DFT results

1. NdCuS2 (P21/c), N on S's site, site 4e at 0.09 0.73 0.5: r2SCAN with HSE06 band edges (remark: 4f levels left out) transition level above valence band (0/-1) 0.03 eV, transition level below conduction band (0/-1) 2.04 eV
2. BiInSe3 (Cmc21, No. 36), Bi vacancy (V_Bi): r2SCAN+rVV10 with HSE06 band edges (remark: further charges may be stable) transition level above valence band (+1/-3) 0.67 eV, transition level below conduction band (+1/-3) 0.81 eV
3. BaV8O21 (P-1, No. 2), vanadium interstitial: HSE06 transition level above valence band (+5/+4) 1.45 eV, transition level below conduction band (+5/+4) 0.96 eV
4. wurtzite GaN (P63mc), Be on Ga's site next to a vacancy of Ga: HSE06 (remark: Be_Ga–v_Ga(+2) can rearrange into a lower defect; the host may rearrange around Be_Ga–v_Ga(+2); Be_Ga–v_Ga(+1) can rearrange into a lower defect; the host may rearrange around Be_Ga–v_Ga(+1); Be_Ga–v_Ga can rearrange into a lower defect) transition level above valence band (+2/+1) 0.56 eV, transition level below conduction band (+2/+1) 2.64 eV